Simulation summary

ZrBa₃O₅ (Pmm2, #25) was studied in r2SCAN, where its density ρ equals 5.92 g cm⁻³ and its atomisation energy per atom equals 6.12 eV atom⁻¹.